Computed values

- C₁₆H₄Br₄N₄ (P-1): r²SCAN+D4 unit cell volume 380.1 Å³, number of formula units Z 1